DFT results

formula	symmetry	theory	ε1 at 633 nm	imaginary part of the dielectric function at 633 nm
DyAlGe	Cmcm	r²SCAN	4.5	24
Mg3Hf2Zr2	Cmmm	r²SCAN	-12	32
Ti6Ge2Sb	P-62m	r²SCAN	-4.8	16
Zr6RuIr5	P2/m	r²SCAN	-1.5	24
YIn8	I4/mmm	r²SCAN	-38	24
V5Mn4Ir	P4/mmm	r²SCAN	2.4	21
Zr2NiN	Cmcm	r²SCAN	-2.8	19
Ca2Pd2Pt	Immm	r²SCAN	1.2	11
Pd2Au5In4	P2/m	r²SCAN	-19	15
La3AgAu2	P4/mmm	r²SCAN	-3.4	17
Ti2Ga	P6_3/mmc	r²SCAN	1.2	25
RhPt6Ag	P4/mmm	r²SCAN	-21	25
HfTaSe4	P2/m	r2SCAN+rVV10	1.2	11
CaYNiO4	I4mm	r2SCAN+U	2.6	1.6
BaCu2Se3	P2_1/m	r²SCAN	2.7	5.0
CaCu2Sb2	I4/mmm	r²SCAN	3.4	10
HfRu4Zn2Ge	P4/mmm	r²SCAN	1.1	13
NbRh6Zn5	Cmmm	r²SCAN	4.6	23
Ni5SbP	P4/mmm	r²SCAN	-4.2	16
YPd	Pnma	r²SCAN	-3.1	14
CaAg2In	P6_3/mmc	r²SCAN	-8.7	5.6
Ba2Au5Ga	I4mm	r²SCAN	-0.37	13
Sr2RhTiO6	Fm-3m	r²SCAN	6.3	0.56
BaAuGa2Ge	I-4m2	r²SCAN	-3.6	19